First-principles data

Calculations on B2 RuAl in Pm-3m with PET-OMAD-S (machine-learned potential) yield a unit cell volume of 26.31 Å³ and a number of atoms in the cell of 2.

Calculations on Ca1 Pb2 S5 Sn2 in Imm2 with PET-MAD-S 1.6 (machine-learned potential) yield a volume of the conventional unit cell of 508.6 Å³ and a number of atoms in the cell of 20.

With PBEsol, we obtain for Mn1 V3 Zr2 in R-3m a unit cell volume (hexagonal axes) of 277.2 Å³ and a number of formula units Z of 3.

Calculations on tritungsten carbide (W₃C) in Pnma with MACE-MPA-0 (machine-learned potential) yield a volume of the conventional unit cell of 210.4 Å³ and a number of formula units Z of 4.

Calculations on RbNaSnO3 in C2/c with r²SCAN+rVV10 yield a cell volume V (Z = 4) of 383.3 Å³.

With PBEsol, we obtain for Cd1 S1 Sn1 in P3m1 a unit cell volume of 68.92 Å³ and a number of formula units Z of 1.

With r2SCAN, we obtain for Al1 Cr2 Mn1 Se6 in R3 a volume of the conventional unit cell (hexagonal axes) of 614.4 Å³, a number of formula units Z of 3 and a volume per atom of 20.48 Å³.

With SevenNet-l3i5 (machine-learned potential), we obtain for Br5 Hf2 O1 in I4/mmm a unit cell volume (16 atoms) of 529.6 Å³ and a volume per atom of 33.10 Å³.

Calculations on Ag5 Eu1 in F-43m with PBEsol+U yield a cell volume of 473.6 Å³ and a number of atoms in the cell of 24.

With LDA, we obtain for MgCdZn2Se2S2 in C2 a unit cell volume of 363.7 Å³ and a number of formula units Z of 2.

With r²SCAN+D3(BJ), we obtain for As1 Cl2 P1 Sn2 in Pm a unit cell volume (Z = 1) of 177.0 Å³ and a volume per atom of 29.50 Å³.

Calculations on Sr2Cu2ZnO2S2 in I4/mmm with r2SCAN yield a unit cell volume (18 atoms) of 283.0 Å³ and a volume per atom of 15.72 Å³.

Calculations on Re3 S3 Sb1 in R-3 with r2SCAN yield a cell volume (hexagonal axes, Z = 6) of 818.6 Å³.

With r2SCAN, we obtain for Au1 Pd6 Pt1 in P4/mmm a conventional cell volume of 122.0 Å³, a number of atoms in the cell of 8 and a volume per atom of 15.25 Å³.

Calculations on ordered InAs₀.₅Sb₀.₅ in Pmn2₁ with PBE yield a volume of the conventional unit cell of 263.7 Å³ and a number of atoms in the cell of 8.

Calculations on C₃H₇NO in P-1 with r²SCAN+rVV10 yield a cell volume V of 379.7 Å³, a number of formula units Z of 4 and a volume per atom of 7.910 Å³.

Calculations on Zr2Ir5AlB2 in P4/mbm with r2SCAN yield a unit-cell volume (20 atoms) of 274.0 Å³.

Calculations on Hf1 Ra1 Se3 in P6₃/mmc with r²SCAN+rVV10 yield a volume of the conventional unit cell (10 atoms) of 288.1 Å³.

Calculations on cubic perovskite potassium manganese fluoride with LAK yield a conventional cell volume of 73.65 Å³, a number of atoms in the cell of 5 and a volume per atom of 14.73 Å³.

With r²SCAN+rVV10, we obtain for Al2 Ge1 S6 Si1 in Cc a volume of the unit cell of 929.6 Å³ and a number of formula units Z of 4.

Calculations on B2 Ti1 V1 in P4/mmm with PBEsol yield a unit cell volume of 41.40 Å³ and a number of formula units Z of 1.

Calculations on Al4 As1 O16 P3 in I-4 with PBEsol yield a volume of the conventional unit cell (Z = 2) of 764.2 Å³ and a volume per atom of 15.92 Å³.

Calculations on silica (SiO₂) in I-42d with r2SCAN yield a unit cell volume (Z = 4) of 178.8 Å³.

With revTPSS, we obtain for B2 Cr1 Fe3 in Fmm2 a conventional cell volume of 208.8 Å³ and a number of formula units Z of 4.

With r2SCAN, we obtain for YSi2 in Cmcm a unit cell volume (Z = 4) of 242.8 Å³.

Calculations on Au1 In2 in Fm-3m with PBEsol yield a unit cell volume of 283.4 Å³ and a number of atoms in the cell of 12.

Calculations on D019 lanthanum trialuminide with BLYP yield a unit cell volume (8 atoms) of 189.2 Å³ and a volume per atom of 23.65 Å³.

Calculations on Co3 Fe3 Li1 Si4 in R3m with PET-OMat-S (machine-learned potential) yield a volume of the conventional unit cell (hexagonal axes) of 381.5 Å³, a number of formula units Z of 3 and a volume per atom of 11.56 Å³.

With MACE-MPA-0 (machine-learned potential), we obtain for O1 Si3 Ti4 in Cmmm a volume of the conventional unit cell of 227.3 Å³ and a number of formula units Z of 2.

Calculations on zirconyl oxalate (ZrO(C₂O₄)) in Cccm with r²SCAN+rVV10 yield a unit cell volume of 927.4 Å³ and a number of atoms in the cell of 64.

Calculations on Hf1 In1 Zr2 in P4/mmm with BEEF-vdW yield a volume of the conventional unit cell (Z = 1) of 89.16 Å³.

With r²SCAN+U, we obtain for NiInO3 in Cc a unit-cell volume of 670.2 Å³ and a number of atoms in the cell of 60.